First-principles data

When Hg2Cu4SiGeS8 (space group Pm) (-0.5% uniaxial strain along [100]) is calculated with GGA-PBEsol, the frequency of the lowest Γ-point optical mode (negative values denote imaginary frequencies) is 32.50 cm⁻¹.